Computed values

Crystal & Space group & Method & 532 nm k value of the film & n$_{film}$(532 nm) \\
\hline
monoclinic zirconium molybdate & C2/c & r2SCAN with the gap of HSE06, with independent particles & 0.00 & 2.27 \\